Computed values

Within SOGGA, the (11-20) surface of La3GeS2 in P-3m1 (4.2 Å film) is found to have a work function Φ of 2.61 eV. WRh in Pmma (+2.4% biaxial strain in (010), no Poisson relaxation) was studied in DFT (PBEsol), where its calculated energy band gap equals 0.00 eV. Measurements on unstrained WRh (phase not stated) find a band gap of 0 eV (a metal, no gap). K3FeCl5 in I422 was studied in r2SCAN+U+rVV10, where its magnetic moment equals 0.00 μB per atom. MgSc6Se8 in Fm-3m was studied in r2SCAN meta-GGA (remark: metallic, and in good metals electrons carry most of the heat), where its ratio of bulk modulus to shear modulus equals 1.55, its longitudinal acoustic velocity equals 5.50 km/s, its shear wave velocity equals 3.24 km/s, its mean sound speed equals 3.59 km/s, its Debye temperature TD equals 385 K and its glass limit of κ_lat equals 0.86 W/m·K. Cs2YCd3F12 in R-3m was studied in r2SCAN meta-GGA, where its Y 4d projected DOS at the Fermi level (states/eV per Y atom) equals 0.009, its Cd 4d projected DOS at the Fermi level (states/eV per Cd atom) equals 0.39 and its F 2p projected DOS at the Fermi level (states/eV per F atom) equals 0.29. Within r2SCAN meta-GGA, the Ca3SbBO3(0001) surface in P63/mmc (remark: may be polar) is found to have a specific surface energy of 1.15 J m⁻². Sc7Al in Fm-3m was studied in r2SCAN meta-GGA, where its bare intraband plasma frequency ħω_p equals 2.51 eV, its lowest plasmon energy equals 13.19 eV, its −Re(ε)/Im(ε) at a wavelength of 633 nm equals 0.65, its solar absorptivity of the opaque material equals 39 %, its VLT (10 nm film) equals 37 % and its avg. Im ε_inter for λ from 800 to 2500 nm equals 47. Within r2SCAN+U+rVV10 shifted to the HSE06 gap, NH4NiPO4·H2O in Pmn21 is found to have a direct absorption onset at α = 1 μm⁻¹ of 5.66 eV, a calculated onset–gap separation (E_onset − E_gap) of 0.02 eV, a direct absorption onset at α = 10 μm⁻¹ of 6.10 eV, an α_dir(589 nm) of 0.00 per μm and a maximum theoretical PV efficiency for a 0.5-micrometer-thick absorber (direct absorption only) of 0.0 %. Sr5PtIn2 in Pbam was studied in r2SCAN meta-GGA, where its electronic DOS at the Fermi energy equals 0.51 per eV per atom. a P42/mnm TaO2(110)/P-3m1 La2O3(01-11) junction was studied in r2SCAN+rVV10, where its shortest interatomic distance across the interface equals 1.91 Å and its interfacial dipole shift equals 1.42 eV. Pb6B10O21 in P-1 was studied in r2SCAN meta-GGA, where its electron effective mass in a direction tilted 8 degrees from the a axis equals 0.80 m_e, its electron effective mass at 8° from the normal to the ac plane equals 1.5 m_e and its electron effective mass perpendicular to the ab plane equals 28 m_e. Within r2SCAN meta-GGA, PdAu2Zn4 in Cmmm is found to have an absorptive part of the interband relative permittivity at 3 eV of 7.6 and an absorptive part of the interband relative permittivity at 5 eV of 4.4.